Simulation summary

intermetallic Li2GdCu9 (P4/mbm, tetragonal) by PBE+U => cell volume (24 atoms) 343.4 Å³
GaSb (R-3m) by PET-OMat-S (machine-learned potential) => volume of the unit cell (hexagonal axes) 365.3 Å³, number of formula units Z 6, volume per atom 30.44 Å³
TaSiC2 (P3m1, trigonal) by MACE-MPA-0 (machine-learned potential) => volume of the unit cell 98.58 Å³, number of atoms in the cell 8
Ba2ZnO2Se (P4/mmm) by PBE => unit cell volume (Z = 1) 126.3 Å³, volume per atom 21.05 Å³
V2WO7 (P-1) by r2SCAN+U+rVV10 => unit cell volume (40 atoms) 419.6 Å³, volume per atom 10.49 Å³
Mg2STe (P3m1, trigonal) by PET-OMat-S (machine-learned potential) => unit cell volume 227.2 Å³, number of formula units Z 2, volume per atom 28.40 Å³
MgLi2SiSe4 (I-42m) by PET-OMAD-S (machine-learned potential) => volume of the unit cell 368.8 Å³, number of atoms in the cell 16
BaSrCdBr6 (Imm2) by BLYP (remark: doubtful: it relaxed to a cell whose proportions differ from the given one's by over 8%) => cell volume V (18 atoms) 679.9 Å³
Li3Co3(PO4)4 (P1, triclinic) by r2SCAN+U => cell volume V (26 atoms) 294.1 Å³, volume per atom 11.31 Å³
intermetallic Mn2Au3Al3 (P6_3/mcm, hexagonal) by r2SCAN => conventional cell volume 275.5 Å³, number of atoms in the cell 16, volume per atom 17.22 Å³
cadmium bismuth oxide (CdBi2O6) (P-31m, trigonal) by PET-OMat-S (machine-learned potential) => cell volume V 134.5 Å³, number of atoms in the cell 9
cesium lead antimonide (CsPbSb) (R3m, rhombohedral) by PBEsol => cell volume V (hexagonal axes) 376.6 Å³, number of formula units Z 3
GaAlAsSb (R3m, rhombohedral) by PET-OMAD-S (machine-learned potential) => volume of the conventional unit cell (hexagonal axes, 12 atoms) 311.2 Å³, volume per atom 25.94 Å³
NaSm(CO3)2 (Pmc2_1, orthorhombic) by PBE0 => conventional cell volume (20 atoms) 226.2 Å³, volume per atom 11.31 Å³
NaNO2 (Amm2, orthorhombic) by PBEsol => unit cell volume 105.9 Å³, number of atoms in the cell 8, volume per atom 13.24 Å³
SnAsO3 (Fm-3m, cubic) by AM05 => volume of the conventional unit cell (40 atoms) 487.6 Å³